1. Ga2 O3 (R-3, no. 148): r²SCAN shifted to the HSE06 gap ordinary refractive index at 589 nm 1.94, refractive index along the c axis at 589 nm 1.89 [observed: Ga2 O3 (C2/m): refractive index 1.93; Ga2 O3 (β, C2/m): refractive index 1.95 (at 800 nm, approximate, anisotropy very small)]
2. H6 Ir1 K1 Zn1 (P312, no. 149): r²SCAN shifted to the HSE06 gap ordinary refractive index at 589 nm 2.03, refractive index along the c axis at 589 nm 1.84
3. C₁₈H₂₀O₄ (P-1, no. 2): r²SCAN+rVV10 shifted to the HSE06 gap principal refractive index at 589 nm (35° from a) 1.58, n(589 nm) at 54° from c 1.86, n(589 nm) at 36° from c 1.88
4. Co1 Cr1 F5 (Immm, no. 71): r²SCAN+U shifted to the HSE06 gap refractive index na at 589 nm 1.55, refractive index n along [010] at λ = 589 nm 1.55, refractive index along the c axis at 589 nm 1.59